r²SCAN+rVV10 predicts that a (113) slab of Ag2CdSiTe2Se2 (space group Fmm2, No. 42) (outermost layer Ag, subsurface Se and, on the other side, outermost layer Te, subsurface Si) has a surface energy γ̄ (mean of top and bottom surfaces) of 0.40 J m⁻² and a mean tensile surface stress τ (in-plane average) of 0.5 N/m.
r²SCAN+rVV10 gives TlMnNbTe3 (space group P21/m) an electric field gradient (EFG) V_zz at thallium nuclei of 8.72 ×10²¹ V/m², a (V_xx − V_yy)/V_zz at the Tl site of 0.06, an electric field gradient (EFG) V_zz at manganese nuclei of -2.62 ×10²¹ V/m², a (V_xx − V_yy)/V_zz at the Mn site of 0.39, an absolute value of the nuclear quadrupole coupling constant of manganese of 20.9 MHz and a highest Mn NQR frequency of 6.10 MHz.
r2SCAN predicts that D022 TaPd3 (space group I4/mmm, No. 139) has a DOS at the Fermi level of 0.33 per eV per atom.
r²SCAN+rVV10 predicts that RbCoNpS3 (space group P2_1/m, No. 11) has an electric field gradient (EFG) V_zz at rubidium nuclei of -2.85 ×10²¹ V/m², a (V_xx − V_yy)/V_zz at the Rb site of 0.67, an absolute value of the nuclear quadrupole coupling constant of rubidium of 9.21 MHz, a highest Rb NQR frequency of 4.94 MHz, an electric field gradient (EFG) V_zz at cobalt nuclei of 3.01 ×10²¹ V/m² and a (V_xx − V_yy)/V_zz at the Co site of 0.26.